Calculated properties

| formula | space group | method | result |
|---|---|---|---|
| bcc niobium | - | MACE-MPA-0 (machine-learned potential) | unit cell volume 36.50 Å³; number of atoms in the cell 2; volume per atom 18.25 Å³ |
| BAlAsSb | R3m | PBEsol | unit cell volume (hexagonal axes) 246.2 Å³; number of atoms in the cell 12; volume per atom 20.51 Å³ |
| CoNi | Pm-3m | r2SCAN | unit cell volume (2 atoms) 21.98 Å³; volume per atom 10.99 Å³ |
| niobium diphosphide | C2/m | r2SCAN | unit cell volume (Z = 4) 193.1 Å³ |
| Pt2ScSi2 | C2/m | AM05 | unit cell volume (10 atoms) 162.2 Å³ |
| TiYO3 | Pm-3m | PBEsol | unit cell volume (Z = 1) 56.70 Å³; volume per atom 11.34 Å³ |
| CsGdCdSe3 | Cmcm | HSE06 | unit cell volume (Z = 4) 791.0 Å³ |
| Mg6AuSb2 | P63/mcm | r2SCAN | unit cell volume (18 atoms) 421.7 Å³ |